At the r2SCAN+U level, Li₄Co₃Fe(PO₄)₄ [No. 6] shows a total magnetic moment of 1.00 μB per formula unit.